DFT results

tetragonal SrHfPt<sub>2</sub> (#123) by r²SCAN -> convex hull distance ΔE<sub>hull</sub> 59 meV/atom, cohesive energy 5.88 eV atom⁻¹, N(E<sub>F</sub>) 0.49 per eV per atom, unenhanced Sommerfeld coefficient γ 4.68 mJ/(mol K²), calculated density 12.72 g/cm^3, formation enthalpy with spin-orbit coupling -0.973 eV atom⁻¹
monoclinic Cu<sub>2</sub>CrTe<sub>3</sub> (#12) by r²SCAN -> convex hull distance ΔE<sub>hull</sub> 38 meV/atom, cohesive energy 3.24 eV atom⁻¹, N(E<sub>F</sub>) 0.36 per eV per atom, unenhanced Sommerfeld coefficient γ 5.04 mJ/(mol K²), calculated density 6.62 g/cm^3, formation enthalpy with spin-orbit coupling -0.226 eV atom⁻¹